First-principles data

compound  symmetry  system  functional  M_tot(with vacancy) − M_tot(pristine) [μB]
stannite Cu2ZnSiTe4  I-42m  neutral Zn vacancy  DFT-r2SCAN  0.00
Sc2AgGa  Fm-3m  neutral Ga vacancy  DFT-r2SCAN  0.00
Ti2V2SiC3  P6_3/mmc  Vac_{Si}[0] center  DFT-r2SCAN  0.00
Pd12ZnSb3  P4/mmm  V_{Zn}[0] center  DFT-r2SCAN  0.00
CaPd3S4  Pm-3n  V_{S}[0] center  DFT-r2SCAN  0.00